Simulation summary

Calculations on p-type transport in Ga4SnS7 [Pc] with r2SCAN + spin-orbit coupling yield a S (300 K, doping 1e+18 cm⁻³) of 591 μV K⁻¹, a S (300 K, doping 1e+19 cm⁻³) of 394 μV K⁻¹, a S (300 K, doping 1e+20 cm⁻³) of 206 μV K⁻¹ and a S (300 K, doping 1e+21 cm⁻³) of 66 μV K⁻¹.

With r2SCAN with HSE06 band edges, we obtain for CrNi on amorphous hafnium silicate (remark: a learned potential made the glass; doubtful) a p-type barrier height of 4.249 eV.

With r²SCAN, we obtain for Ta2S3 [P6322] a shear elastic modulus of 81.1 GPa, an elastic modulus (E) of 197 GPa, a lateral contraction ratio ν of 0.22, a theoretical density of 8.37 g/cm3, a bulk modulus of 116 GPa and an elastic anisotropy index Aᵁ of 0.02.

Calculations on the (100) surface plane of CuB3SeS3 [C2/m] with r²SCAN yield a surface formation energy of 0.53 J/m^2.

Calculations on a gallium(II) sulfide/molybdenum diselenide van der Waals heterostructure with r2SCAN+rVV10 with HSE06 band edges (remark: this method failed a lab check: barrier for holes) yield a valence band lineup (MoSe2 measured from GaS) of 1.20 eV.

With r²SCAN, we obtain for MgCoIn2 [Imm2] a bare plasma frequency ω_pl of 3.60 eV, an RMS Fermi velocity of 4.73 ×10⁵ m/s, a figure of merit ρ_0λ of 19.3 ×10⁻¹⁶ Ω m², a minimum plasma frequency of 2.71 eV, a maximum plasma frequency of 4.00 eV and a ρλ product along the best axis of 14.9 ×10⁻¹⁶ Ω m².

Calculations on Ag2Mo3O9(SeO3) [P2_1/c] with r²SCAN yield an EFG V_zz (Se) of -34.0 ×10²¹ V/m² and a Se-site field-gradient asymmetry parameter of 0.18.

When SrF2 (Fm-3m) is measured, the formation enthalpy is -289 kcal/mol (298 K). Calculations on cubic strontium difluoride [Fm-3m] with OFR2 yield a formation enthalpy of -3.92 eV per atom.

With r²SCAN, we obtain for LaMoN3 [R3c] (remark: signs depend on the cell's orientation) a linear electrooptic coefficient r33 (ionic term) of -9.02 pm/V, a linear electrooptic coefficient r51 (ionic term) of -11.7 pm/V, a linear electrooptic coefficient r13 (ionic term) of -3.67 pm/V and a linear electrooptic coefficient r22 (ionic term) of -4.08 pm/V.

Calculations on Rb2TlFeO4 [I-4] with r2SCAN+U yield an energy above the convex hull of 54 meV per atom, a theoretical density of 5.54 g/cm3 and a formation energy E_f calculated with spin–orbit coupling (SOC) of -1.428 eV per atom.

Calculations on a film of molybdenum(110) on ruthenium disulfide (100) with r2SCAN+rVV10 yield a minimum distance across the interface d_min of 2.37 Å and an interface dipole Δ of 0.23 eV.

Calculations on C18H18O [P21] with r2SCAN + spin-orbit coupling yield a r2SCAN band gap with spin-orbit coupling of 2.71 eV.

With GGA-PBEsol, we obtain for a silver-on-nickel substitution (site 2 of 6) in Fe3Co2PtNi6 [P3m1] (dopant: Ag, 5.56%) an average DOS within approximately ±0.4 eV of the Fermi level of 1.220 states/eV per atom, a spin polarization ratio near the Fermi energy of -55.09 %, a total magnetic moment per cell of 44.77 μB and a maximum site-projected spin moment of 2.682 μB.

With r²SCAN, we obtain for AgV2O6H [C2/c] an energy above the convex hull of 56 meV per atom, an energy of cohesion of 5.06 eV per atom and a theoretical density of 3.56 g/cm3.

Calculations on BaMn3Fe3O11 [Cmcm] with r2SCAN+U yield a hole effective mass along the b axis of 1.4 m_e and a hole effective mass along the a axis of 5.1 m_e.

Calculations on Cs3NdAs2O6 [P-3m1] with r²SCAN yield an electron mass m* in the basal (ab) plane of 1.1 m_e and a m_e* along c of 11 m_e.

With HSE, we obtain for ThBr3Cl [C2/m] a computed smallest direct band-gap energy E_g,dir of 4.22 eV, a computed E_g (with SOC) of 4.21 eV and a computed direct band gap with SOC of 4.21 eV.

With r²SCAN, we obtain for Y2Sc2Ga2O [I4/mmm] a shear elastic modulus of 64 GPa and an elastic modulus (E) of 153 GPa.

With HSE, we obtain for hafnium titanate [P2/c] a net spin moment of 0.00 μ_B/atom.

Calculations on Ra2YbAmO6 [Fm-3m] with r²SCAN yield a volume magnetization μ_0M of 0.071 T.

Calculations on a film of yttrium hexaboride (110) on hexagonal cadmium sulfide (11-20) with r2SCAN+rVV10 yield a minimum distance across the interface d_min of 1.88 Å and an interface dipole Δ of 0.744 eV.

Calculations on Cs3CuCd2F9 [C2/m] with r2SCAN+U yield an energy above the convex hull of 13 meV per atom and a theoretical density of 5.62 g/cm3.

With HSE, we obtain for KMnPO3F3 [P2_1/c] a magnitude of the largest Mn magnetic moment within atomic spheres of 3.31 μB.

Calculations on an isolated sheet of TeSe2 [C2] (number of layers: 2) with SCAN+rVV10 yield a cleavage energy of 0.35 J/m^2.